Simulation summary

HSE06+SOC predicts that electron transport in Sr2ZnGe2O7 melilite has a (PF/τ)_max (300 K) of 2.6 ×10¹⁰ W/(m K² s), a (PF/τ)_max (600 K) of 7.2 ×10¹⁰ W/(m K² s) and a (PF/τ)_max (900 K) of 13 ×10¹⁰ W/(m K² s). r2SCAN+SOC gives electron transport in Ca5Ge3 in I4/mcm (remark: The undoped crystal's own electrons and holes change the coefficient by 10 μV/K or more up to 10²⁰ per cm³ at 300 K, up to 10²⁰ at 600 K and up to 10²⁰ at 900 K, and the second set's often at heavier doping and lower temperature too. Those values hang on the overlap, and on giving electrons and holes the same relaxation time. r2SCAN can close a real gap. HSE06 gives these bands no gap) a (PF/τ)_max (300 K) of 2.6 ×10¹⁰ W/(m K² s), a (PF/τ)_max (600 K) of 8.8 ×10¹⁰ W/(m K² s) and a (PF/τ)_max (900 K) of 15 ×10¹⁰ W/(m K² s).